{"compound": "Ca2Pt6Ge", "space_group": "C2/m", "method": "r2SCAN meta-GGA", "convex hull distance ΔE_hull [meV atom⁻¹]": 19, "cohesion energy [eV/atom]": 5.49, "density of states at the Fermi energy [per eV per atom]": 0.33, "unenhanced Sommerfeld coefficient γ [mJ/(mol K²)]": 7.02, "volumetric mass density [g/cm^3]": 13.55, "formation energy per atom including spin-orbit coupling [eV/atom]": -0.771}
{"compound": "ganomalite (MnPb₉Ca₅Si₉O₃₃)", "method": "r²SCAN+U", "phonon entropy at 50 K [J/(mol K)]": 177, "phonon entropy at 100 K [J/(mol K)]": 445, "phonon entropy at 200 K [J/(mol K)]": 918, "phonon entropy at 298 K [J/(mol K)]": 1294, "phonon entropy at 600 K [J/(mol K)]": 2115, "phonon entropy at 1000 K [J/(mol K)]": 2793}
{"compound": "BiCoSbO6", "space_group": "P42nm", "method": "r²SCAN+U", "phonon entropy at 50 K [J/(mol K)]": 9.9, "phonon entropy at 100 K [J/(mol K)]": 40.5, "phonon entropy at 200 K [J/(mol K)]": 110.7, "phonon entropy at 298 K [J/(mol K)]": 172.8, "phonon entropy at 600 K [J/(mol K)]": 307.8, "phonon entropy at 1000 K [J/(mol K)]": 416.7}
{"compound": "GaIrLa", "space_group": "P6̄2m", "method": "r2SCAN meta-GGA", "convex hull distance ΔE_hull [meV atom⁻¹]": 31, "cohesion energy [eV/atom]": 5.45, "density of states at the Fermi energy [per eV per atom]": 0.87, "unenhanced Sommerfeld coefficient γ [mJ/(mol K²)]": 6.18, "volumetric mass density [g/cm^3]": 10.62, "formation energy per atom including spin-orbit coupling [eV/atom]": -0.803}
{"compound": "KSH", "space_group": "P21/m", "method": "r2SCAN meta-GGA", "CV,m at 50 K [J/(mol K)]": 24.3, "CV,m at 100 K [J/(mol K)]": 42.6, "CV,m at 200 K [J/(mol K)]": 56.7, "CV,m at 298 K [J/(mol K)]": 61.5, "CV,m at 600 K [J/(mol K)]": 65.7, "CV,m at 1000 K [J/(mol K)]": 68.7, "experiment": "KSH (R-3m): heat capacity 75.3 J/(mol K) (298 K)"}
{"compound": "ZrTaS4", "space_group": "P2/m", "method": "r²SCAN+rVV10", "convex hull distance ΔE_hull [meV atom⁻¹]": 42, "cohesion energy [eV/atom]": 5.90, "density of states at the Fermi energy [per eV per atom]": 0.36, "unenhanced Sommerfeld coefficient γ [mJ/(mol K²)]": 5.04, "volumetric mass density [g/cm^3]": 5.29, "formation energy per atom including spin-orbit coupling [eV/atom]": -1.458}
{"compound": "ZnCo₃Y₄", "space_group": "Pmm2", "method": "PBEsol+DMFT", "coefficient of the T-linear term in the electronic heat capacity [mJ/(mol K²)]": 38.336}
{"compound": "Al₃Ti", "space_group": "I4/mmm", "method": "r2SCAN meta-GGA", "phonon entropy at 50 K [J/(mol K)]": 1.6, "phonon entropy at 100 K [J/(mol K)]": 14.4, "phonon entropy at 200 K [J/(mol K)]": 53.2, "phonon entropy at 298 K [J/(mol K)]": 85.2, "phonon entropy at 600 K [J/(mol K)]": 149.6, "phonon entropy at 1000 K [J/(mol K)]": 199.6, "experiment": "Al3Ti (γ, I4/mmm): standard entropy 94.6 J/(mol K) (298 K)"}
{"compound": "Mg₁₂Sr", "space_group": "I4/mmm", "method": "r2SCAN meta-GGA", "convex hull distance ΔE_hull [meV atom⁻¹]": 6, "cohesion energy [eV/atom]": 1.75, "density of states at the Fermi energy [per eV per atom]": 0.34, "unenhanced Sommerfeld coefficient γ [mJ/(mol K²)]": 10.5, "volumetric mass density [g/cm^3]": 1.95}
{"compound": "a-Al₂₂.₁B₁₉.₆O₄₉.₅N₈.₇", "method": "r²SCAN+rVV10", "remark": "a learned potential made the glass", "S_vib(300 K) [k_B per atom]": 1.47, "ZPE [meV atom⁻¹]": 111}
{"compound": "NiZn₂SeO₆", "space_group": "C2/c", "method": "r²SCAN+U", "phonon entropy at 50 K [J/(mol K)]": 9, "phonon entropy at 100 K [J/(mol K)]": 40, "phonon entropy at 200 K [J/(mol K)]": 113, "phonon entropy at 298 K [J/(mol K)]": 178, "phonon entropy at 600 K [J/(mol K)]": 325, "phonon entropy at 1000 K [J/(mol K)]": 446}
{"compound": "Ru₃Fe₆Sr₁₈O₃₄", "space_group": "C2/m", "method": "r²SCAN+U", "convex hull distance ΔE_hull [meV atom⁻¹]": 33, "density of states at the Fermi energy [per eV per atom]": 0.06, "unenhanced Sommerfeld coefficient γ [mJ/(mol K²)]": 7.9, "volumetric mass density [g/cm^3]": 5.34}